compound, symmetry, method, result
ErPtSn, "P-62m, no. 189", r2SCAN, average Bader charge of Er 1.68 e; average Bader charge of Pt -1.76 e; average Bader charge of Sn 0.08 e
C12H18O4, "P-1, no. 2", r2SCAN+rVV10, average Bader charge of C 0.31 e; average Bader charge of H 0.06 e; average Bader charge of O -1.22 e
C12H17N4O6P, Pmn21, r2SCAN+rVV10, average Bader charge of C 0.44 e; average Bader charge of H 0.29 e; average Bader charge of P 3.66 e; average Bader charge of O -1.40 e; average Bader charge of N -1.37 e
HfZn2, P-62m, r2SCAN, average Bader charge of Hf 1.40 e; average Bader charge of Zn -0.70 e
HgAlCl5, "P-1, no. 2", r2SCAN+rVV10, average Bader charge of Hg 0.97 e; average Bader charge of Al 2.46 e; average Bader charge of Cl -0.69 e
HfZr3Sb2, "P-4m2, no. 115", r2SCAN, average Bader charge of Hf 0.55 e; average Bader charge of Zr 1.04 e; average Bader charge of Sb -1.84 e
Y2MnRh3, R-3m, r2SCAN, average Bader charge of Y 1.60 e; average Bader charge of Mn 0.38 e; average Bader charge of Rh -1.19 e
C9H5N3, "P2_1/c, no. 14", r2SCAN+rVV10, average Bader charge of C 0.36 e; average Bader charge of H 0.10 e; average Bader charge of N -1.25 e
Ti5CuGa4, "P4/mmm, no. 123", r2SCAN, average Bader charge of Ti 1.00 e; average Bader charge of Cu -1.13 e; average Bader charge of Ga -0.96 e
L10-ordered FeAu, -, r2SCAN, average Bader charge of Fe 0.67 e; average Bader charge of Au -0.67 e
Hf2ZrPd4Si4, "Immm, no. 71", r2SCAN, average Bader charge of Hf 1.71 e; average Bader charge of Zr 1.56 e; average Bader charge of Pd -0.96 e; average Bader charge of Si -0.28 e
BaHg2F8, "I422, no. 97", r2SCAN, average Bader charge of Ba 1.77 e; average Bader charge of Hg 1.62 e; average Bader charge of F -0.63 e
MgMn4S8, "R-3m, no. 166", r2SCAN, average Bader charge of Mg 1.70 e; average Bader charge of Mn 1.34 e; average Bader charge of S -0.88 e
Sc2Cu2In, P42/mnm, r2SCAN, average Bader charge of Sc 1.52 e; average Bader charge of Cu -1.19 e; average Bader charge of In -0.67 e
LiMnTiF6, P321, r2SCAN+U, average Bader charge of Li 0.92 e; average Bader charge of Mn 1.68 e; average Bader charge of Ti 2.22 e; average Bader charge of F -0.80 e
Pt6SnSb, "P4/mmm, no. 123", r2SCAN, average Bader charge of Pt -0.38 e; average Bader charge of Sn 1.24 e; average Bader charge of Sb 1.03 e